Calculated properties

[r²SCANh] Cu2CoBr4 in I-42m, #121 (remark: other calculations of this phase find no net moment): magnetic moment = 3.00 μB/formula unit
[r2SCAN] Ca2BeZn3P4 in C2/m, #12: M_tot = 0.00 μB per formula unit
[r2SCAN] TiNi6Si in P4/mmm, #123: magnetic moment = 0.00 μB/formula unit
[r2SCAN] NbSiAs in P4/nmm, #129: total magnetic moment = 0.00 μB/formula unit